{"compound": "Cu4Al3Sb(SO4)8", "space_group": "No. 12", "method": "r2SCANh", "unit cell volume (96 atoms) [Å³]": 1258}
{"compound": "periclase (MgO)", "method": "r2SCAN+D3(BJ)", "unit cell volume [Å³]": 72.75, "number of atoms in the cell": 8}